DFT results

Formula  Symmetry  Functional  Result
MgPa2O6  Pnnm  r2SCAN  hole mass (along a) 0.90 m_e; hole mass (along b) 1.6 m_e; hole mass (along c) 2.5 m_e
C$_{16}$H$_{20}$Br$_{6}$N$_{6}$O$_{2}$Re  P$\bar{1}$, triclinic  r²SCAN+rVV10  energy above hull 308 meV/atom; cohesive energy 4.49 eV/atom; density 2.69 g/cm³; formation energy with spin-orbit coupling -0.151 eV/atom
pyrochlore Lu2V2O7  Fd-3m  r²SCAN+U  Young's modulus 263 GPa; Poisson ratio 0.30; density 7.71 g/cm³; hydrostatic bulk modulus 219 GPa; universal anisotropy index 0.17; bulk over shear modulus 2.16
zirconium disilicide (001)/titanium dioxide (112) [I4$_{1}$/amd] interface  -  r²SCAN+rVV10  shortest distance across 1.69 Å; interface dipole -0.86 eV